Simulation summary

Task: estimate the DFT (r2SCAN) result for Ga$_4$Zn$_2$La$_3$ (C2/m).
Answer: wavelength at the reflectance minimum 700 nm and reflectance at the dip 43 %